At the r²SCAN level, ZrCu2Zn9 (space group I4_1/amd, tetragonal) shows a resistivity × MFP, worst axis of 29.4 ×10⁻¹⁶ Ω m².

According to r²SCAN, Nb2Mo8Mn (space group C2/m) has a resistivity × MFP, worst axis of 15.3 ×10⁻¹⁶ Ω m².